* Ta2WNbC2 [Pm]: DFT-r2SCAN Nb-site bond length averaged over the 3 nearest neighbours 2.186 Å